Calculated properties

At the r²SCAN level, a random solid solution of Ni<sub>0.267</sub>Ta<sub>0.733</sub>B (Cmcm) shows a mixing energy of 153.7 meV/atom, an interaction parameter of 1.572 eV per shared site, a density of 12.44 g/cm³ and a volume above Vegard's law of 3.4 %.
At the r²SCAN level, a random solid solution of Ti<sub>0.25</sub>Ir<sub>0.75</sub>O<sub>2</sub> (P4<sub>2</sub>/mnm) shows a mixing energy of 29.8 meV/atom, an interaction parameter of 0.477 eV per shared site, a density of 9.82 g/cm³ and a volume above Vegard's law of 0.4 %.